Calculated properties

Formula, Space group, Functional, Result
Ag2Au3Ga2, C2/m, r2SCAN, number of electrons in occupied 4d states per Ag atom 9.8; occupied Ag 4d band centre relative to EF -4.92 eV; number of electrons in occupied 5d states per Au atom 9.7; occupied Au 5d band centre relative to EF -4.96 eV; number of electrons in occupied 4s states per Ga atom 1.5; occupied Ga 4s band centre relative to EF -6.40 eV
IrF6, Pnma, r²SCAN+rVV10, mean Ir Bader volume 9.8 Å³; mean F Bader volume 13.8 Å³